Simulation summary

[HSE] SrGeS2 (space group C2/m): computed lowest direct bandgap = 0.93 eV, computed SOC-corrected band gap = 0.88 eV
[r²SCAN] Sr2Au3Ga4Bi (space group P-4m2): resistivity–mean free path product along the worst axis = 46.2 ×10⁻¹⁶ Ω m²